First-principles data

With r2SCAN+rVV10, we obtain for Zn4CdCl10 (#166) a magnetic moment per formula unit of 0.00 μB.

Calculations on Ca3GaN3 (P63/m) with DFT (r2SCAN) yield a magnetic moment per formula unit of 0.00 μB.

Calculations on V2TaTiO8 (#10) with DFT (r2SCAN) (remark: another spin order may be lower) yield a total magnetic moment of 3.0 μB/formula unit.

With MS-PBEl, we obtain for NiLu2S4 (Fd-3m) (remark: not the ground state) a total spin moment of 2.00 μB/formula unit.

With DFT (LDA), we obtain for RhMn3 (#115) a total magnetic moment of 0.00 μB per formula unit.

With hybrid DFT (HSE06), we obtain for BaWO3F2 (P21) a magnetic moment of 0.00 μB/formula unit.

Calculations on MnVGe (#59) with DFT (r2SCAN) (remark: the magnetic order is undecided) yield a total magnetic moment of 1.45 μB per formula unit.

With r2SCAN+rVV10, we obtain for GaIrFe (#44) a magnetic moment per formula unit of 3.40 μB.

Calculations on SbVSe4 (#187) with DFT (r2SCAN) (remark: another spin order may be lower) yield a magnetic moment of 1.01 μB/formula unit.

With r2SCAN+U, we obtain for SnNiCu2O4 (#10) a total magnetization per formula unit of 0.00 Bohr magnetons.

With DFT (r2SCAN), we obtain for Mn7VC2 (#123) (remark: doubtful) a total magnetic moment of 16.72 μB/formula unit.

Calculations on AlCd2CuS4 (#8) with hybrid DFT (HSE06) yield a net magnetic moment of 0.00 μB per formula unit.

With DFT (r2SCAN), we obtain for Pr2Ga (P63/mmc) (remark: 4f moments left out; the magnetic order is undecided) a total spin moment of 0.74 μB per formula unit.

Calculations on Ba2FeCrF9 (P21) with DFT (r2SCAN) (remark: another spin order may be lower) yield a magnetic moment of 6.99 μB/formula unit.

With r2SCAN+rVV10, we obtain for PdMnTe4 (#12) a net moment per formula unit of 0.00 μB.

With MS-B86bl, we obtain for UNI (#129) a total magnetic moment of 2.00 μB per formula unit.

With r2SCAN+rVV10, we obtain for Hg3Rb2Se4 (#72) a net moment of 0.00 μB/formula unit.

With r2SCAN+rVV10, we obtain for InTa3 (#223) a magnetic moment of 0.00 μB per formula unit.

With DFT (r2SCAN), we obtain for Al9Ba4 (#139) a total magnetic moment per formula unit of 0.00 μB.

Calculations on Cs4Na3CaAu8 (Pm) with DFT (r2SCAN) yield a total spin moment of 0.00 μB/formula unit.

Calculations on Ac2CoCrO6 (R-3) with r2SCAN+U yield a total magnetic moment per formula unit of 3.0 μB.

Calculations on CaRuO4F (C2/m) with DFT (PBEsol) (remark: other calculations of this phase find no net moment) yield a total magnetization per formula unit of 0.99 Bohr magnetons.

With DFT (PBEsol), we obtain for RhAlSb (F-43m) a magnetic moment of 0.00 μB per formula unit.

Calculations on CrNi6Al (P4/mmm) with AM05 yield a magnetic moment of 1.25 μB per formula unit.